First-principles data

Within r2SCAN+rVV10, trigonal S4Se2Ta2W (P3m1, No. 156) is found to have an electrons per atom (filled shells, Ta 5d) of 3.8, an electrons per atom (filled shells, W 5d) of 5.0, a band centre from the Fermi level (filled shells, W 5d) of -2.82 eV, an electrons per atom (filled shells, Se 4p) of 4.2, a band centre from the Fermi level (filled shells, Se 4p) of -3.34 eV and an electrons per atom (filled shells, S 3p) of 4.4.
monoclinic Al2Pd8Te (C2/m, No. 12) was studied in r2SCAN, where its electrons per atom (filled shells, Pd 4d) equals 9.4, its band centre from the Fermi level (filled shells, Pd 4d) equals -2.93 eV, its electrons per atom (filled shells, Al 3p) equals 2.0, its band centre from the Fermi level (filled shells, Al 3p) equals -3.83 eV, its electrons per atom (filled shells, Te 5s) equals 1.7 and its band centre from the Fermi level (filled shells, Te 5s) equals -12.69 eV.